Calculated properties

Q: What does optB88-vdW give for ZrHfSn in P4/nmm?
A: The volume of the conventional unit cell (Z = 2) is 136.2 Å³ and the volume per atom is 22.70 Å³.

Task: estimate the r2SCAN meta-GGA result for MgCdS2 in R3m.
Answer: unit cell volume (hexagonal axes, 24 atoms) 576.7 Å³ and volume per atom 24.03 Å³